First-principles data

face-centered cubic potassium | MACE-MPA-0 (machine-learned potential) | volume of the conventional unit cell (4 atoms): 309.1 Å³
orthorhombic Pb₂Sn₂S₃Te in Pmmm | mBEEF | volume of the conventional unit cell: 220.3 Å³ | number of formula units Z: 1 | volume per atom: 27.54 Å³
rock-salt rubidium fluoride in Fm-3m | PET-MAD-S 1.6 (machine-learned potential) | volume of the conventional unit cell (Z = 4): 177.8 Å³
triclinic C₆H₁₂Cl₂HgN₄Te₃ in P-1 | r2SCAN+rVV10 | volume of the conventional unit cell: 771.0 Å³ | number of atoms in the cell: 56